When Nb2MoSb (Ama2) is calculated with r2SCAN meta-GGA, the density of states at the Fermi energy is 0.49 per eV per atom.
When Ti6CuAl5 (Cmmm, #65) is calculated with r2SCAN meta-GGA, the density of states at the Fermi energy is 0.38 per eV per atom.
We ran r2SCAN meta-GGA on SrNi5Sn2 (Immm) and found that its density of states at the Fermi energy is 0.87 per eV per atom.
We ran r2SCAN meta-GGA on V3Pd2Pt3 (Immm, #71) and found that its density of states at the Fermi energy is 0.90 per eV per atom.
We ran r2SCAN meta-GGA on LaPd5Ga2 (Immm, #71) and found that its density of states at the Fermi energy is 0.44 per eV per atom.
We ran r2SCAN meta-GGA on Mg4RhCu3 (P4/mmm, #123) and found that its density of states at the Fermi energy is 0.42 per eV per atom.
We ran r2SCAN meta-GGA on CaNi5 (P6/mmm, #191) and found that its density of states at the Fermi energy is 0.87 per eV per atom.
We ran r2SCAN meta-GGA on V7Fe (I4/mmm, #139) and found that its density of states at the Fermi energy is 1.04 per eV per atom.
We ran r2SCAN meta-GGA on SrPt4Bi (F-43m) and found that its density of states at the Fermi energy is 0.78 per eV per atom.
We ran r2SCAN meta-GGA on Sr2ReO3N (Cmcm, #63) and found that its density of states at the Fermi energy is 0.29 per eV per atom.
When CaYIrGe2 (C2/m, #12) is calculated with r2SCAN meta-GGA, the density of states at the Fermi energy is 0.34 per eV per atom.
We ran r2SCAN meta-GGA on CoIr (Pmmn, #59) and found that its density of states at the Fermi energy is 1.07 per eV per atom.
When ScMn6Sn4Ge2 (Amm2) is calculated with r2SCAN meta-GGA, the density of states at the Fermi energy is 0.42 per eV per atom.
When BaSr2Al (P4/mmm, #123) is calculated with r2SCAN meta-GGA, the density of states at the Fermi energy is 0.63 per eV per atom.
We ran r2SCAN meta-GGA on Sc3ZrS4 (P2/c, #13) and found that its density of states at the Fermi energy is 0.51 per eV per atom.
When Mg5Sn2 (Ibam) is calculated with r2SCAN meta-GGA, the density of states at the Fermi energy is 0.36 per eV per atom.
When Cu5Zn2Al2 (C2/m) is calculated with r2SCAN meta-GGA, the density of states at the Fermi energy is 0.20 per eV per atom.
We ran r2SCAN meta-GGA on SrYbZn2O2S2 (P3m1, #156) and found that its density of states at the Fermi energy is 0.23 per eV per atom.
We ran r2SCAN meta-GGA on CeOsGe3 (I4mm, #107) and found that its density of states at the Fermi energy is 0.56 per eV per atom.
When Nb4Mn2Si5 (Ibam, #72) is calculated with r2SCAN meta-GGA, the density of states at the Fermi energy is 0.41 per eV per atom.
When Sc2Ru5ZnSi2 (P4/mbm, #127) is calculated with r2SCAN meta-GGA, the density of states at the Fermi energy is 0.57 per eV per atom.
When TaReSi (P-62m) is calculated with r2SCAN meta-GGA, the density of states at the Fermi energy is 0.73 per eV per atom.
When Cu4AgZn8 (I4/mmm) is calculated with r2SCAN meta-GGA, the density of states at the Fermi energy is 0.19 per eV per atom.
We ran r2SCAN meta-GGA on LaGa2Al (Ama2) and found that its density of states at the Fermi energy is 0.31 per eV per atom.
When NaAuSnTe2 (P2/c) is calculated with r2SCAN+rVV10, the density of states at the Fermi energy is 0.088 per eV per atom.
When ordered LaMg1.5Zn0.5Ni (Cm, #8) is calculated with r2SCAN meta-GGA, the density of states at the Fermi energy is 0.56 per eV per atom.
When ScCoRh2Ga4 (R-3m, #166) is calculated with r2SCAN meta-GGA, the density of states at the Fermi energy is 0.39 per eV per atom.
When Ba2LaZn6 (P6/mmm, #191) is calculated with r2SCAN meta-GGA, the density of states at the Fermi energy is 1.06 per eV per atom.
When Mg3Ir4Sn (Pmmm) is calculated with r2SCAN meta-GGA, the density of states at the Fermi energy is 0.28 per eV per atom.
We ran r2SCAN meta-GGA on Mg3Ag4Al2 (C2/m) and found that its density of states at the Fermi energy is 0.25 per eV per atom.
When TlCuTeSe3 (Cmcm, #63) is calculated with r2SCAN+rVV10, the density of states at the Fermi energy is 0.32 per eV per atom.
When Ta2MnFe5B2 (P4/mbm, #127) is calculated with r2SCAN meta-GGA, the density of states at the Fermi energy is 0.60 per eV per atom.